Calculated properties

ordered TiFeIrGa0.5Al0.5 [P-4m2, #115]
functional: r²SCAN
B_0: 232 GPa

ordered SiTe1.25Se0.75 [I-4c2, #120]
functional: r²SCAN
B_0: 11 GPa

CoNiPt2Ru2V2 [Pmmm, #47], superlattice period 1 + 1
functional: MACE-MPA-0 (machine-learned potential)
B_0: 246 GPa

Rh4Sc5Si10 [P4/mbm, #127]
functional: r²SCAN
B_0: 139 GPa